Computed values

Task: estimate the r²SCAN+rVV10 shifted to the HSE06 gap result for platinous bromide (PtBr2) [R-3m].
Answer: long-wavelength refractive index 2.40, high-frequency dielectric constant 5.77, real refractive index (589 nm) 2.59, Δn (long-wavelength limit) 0.018, birefringence Δn at 589 nm 0.026 and threshold energy for direct absorption of 1 per micrometer 2.84 eV

Task: estimate the DFT (r2SCAN) result for Au2CuSn4 [R-3m].
Answer: DOS near EF (about ±0.2 eV) 0.387 states/eV per atom

Task: estimate the vdW-DF result for ordered Cs0.5K0.5RbTe [P-3m1].
Answer: lowest Γ-point phonon frequency excluding acoustic modes (imaginary reported as negative) 41.64 cm-1

Task: estimate the r²SCAN+rVV10 result for P4/mmm TiAl(101) on P42/mnm SnO2(101).
Answer: shortest interatomic distance across the interface 1.79 Å and dipole potential step across the interface -0.98 eV

Q: What does HSE06+BSE give for thallium(I) hexafluoroantimonate (TlSbF6) [C2/m]?
A: The EB of the lowest-lying direct exciton is 2.087 eV, the energy of the first bright exciton is 3.818 eV and the 589 nm refractive index with excitonic contributions included is 1.649.

Task: estimate the DFT (r2SCAN) result for Mg5GaSn6 [Cmmm].
Answer: average QTAIM charge of Mg 1.48 e, average QTAIM charge of Ga -0.22 e and average QTAIM charge of Sn -1.20 e

Task: estimate the SevenNet-l3i5+D3(BJ) (machine-learned potential) result for ordered InAl0.5Ga0.5Se3 [R3m] (2 + 2 superlattice).
Answer: formation enthalpy -0.6 eV atom⁻¹

Task: estimate the r²SCAN+rVV10 result for the (1 0 -2) surface plane of Tl2In2Se3 [P21/c].
Answer: surface energy γ 0.5 J/m2

Q: What does DFT (r2SCAN) give for Ba3Sb2O8 [R-3m] (remark: has imaginary modes)?
A: The high-frequency dielectric constant is 3.48, the optical index n is 1.87, the birefringence Δn is 0.045, the optical reflectivity at photon energies below Eg is 0.091, the high-frequency polarizability α∞ is 24.7 Å³ per formula unit and the ωLO,max is 813 cm-1.

Task: estimate the r²SCAN+rVV10 result for Mn2RuTe6 [P-31m].
Answer: theoretical density 7.06 g/cc

Q: What does DFT (r2SCAN) give for wurtz-kesterite Li2ZnSnS4 (remark: signs depend on the cell's orientation)?
A: The r11 is 2.05 pm/V, the r21 is -1.08 pm/V, the r62 is -1.03 pm/V, the r31 is -0.93 pm/V, the r53 is -0.87 pm/V and the r42 is -0.43 pm/V.

Q: What does r²SCAN+rVV10 give for Na3Pa2ZrTe6 [C2/m]?
A: The DOS(EF) (with SOC) is 0.58 per eV per atom.

Q: What does r²SCAN+SOC give for electrons in K3ZnH5 [I4/mcm]?
A: The thermopower S with 1e+18 carriers/cm³ at 900 K is -706 μV K⁻¹, the thermopower S with 1e+19 carriers/cm³ at 900 K is -507 μV K⁻¹, the thermopower S with 1e+20 carriers/cm³ at 900 K is -311 μV K⁻¹ and the thermopower S with 1e+21 carriers/cm³ at 900 K is -130 μV K⁻¹.

Q: What does DFT (r2SCAN) give for Pd7AgAs2 [I4/mmm]?
A: The real part of the relative permittivity at 633 nm is -3.7 and the absorptive part ε2 of the complex permittivity for 633 nm light is 15.

Q: What does DFT (PBEsol) give for ordered Zr0.5Ti0.25Hf0.25N [I4/mmm]?
A: The lowest Γ-point phonon frequency excluding acoustic modes (imaginary reported as negative) is 127.4 cm-1.

Q: What does hybrid DFT (HSE06) give for the (11-20) surface plane of ScTlGeBr6 [P312] (3.5 Å film)?
A: The surface ionization potential (IP) is 7.1 eV.

Task: estimate the hybrid DFT (HSE06) result for Ag7ZnF12 [R-3].
Answer: largest absolute integrated magnetization in any Ag atomic sphere 0.31 Bohr magnetons and largest absolute integrated magnetization in any F atomic sphere 0.14 Bohr magnetons

Task: estimate the DFT (r2SCAN) result for CuAu3Ga [P-1].
Answer: shear modulus μ 19.0 GPa, Young's modulus 54.6 GPa, transverse contraction ratio 0.43, theoretical density 15.1 g/cc, B 139 GPa and universal elastic anisotropy index 3.7

Q: What does r²SCAN+rVV10 give for SnCl2·2H2O [P21/c]?
A: The mean onsite force constant of the tin atoms is 104 N/m, the mean onsite force constant of the oxygen atoms is 545 N/m, the mean onsite force constant of the hydrogen atoms is 249 N/m and the mean onsite force constant of the chlorine atoms is 53 N/m.

Task: estimate the r²SCAN+U+rVV10 result for RbCrCl3 [C2/c].
Answer: hydrostatic pressure coefficient of the energy gap -98.9 meV/GPa, computed volume deformation potential of the band gap aV 1.95 eV, computed V(∂Eg^dir/∂V) 1.65 eV, logarithmic volume derivative of the magnetic moment 0.10 and B 19.7 GPa

Q: What does DFT (r2SCAN) give for Y4PtGa3 [Imm2]?
A: The formation enthalpy is -0.9 eV atom⁻¹.

Task: estimate the DFT (r2SCAN) result for Zr2SiAsPo2 [P-4m2].
Answer: net magnetic moment μ 0.0 μB per atom

Task: estimate the r²SCAN+rVV10 result for a film of cubic NaCl (100) on B1 LiF (100).
Answer: work of separation (WoS) 0.221 J/m2, shortest interatomic distance across the interface 2.67 Å and dipole potential step across the interface 0.751 eV

Task: estimate the HSE06+D3 result for RhGaBr6 [C2].
Answer: computed band-gap energy 3.0 eV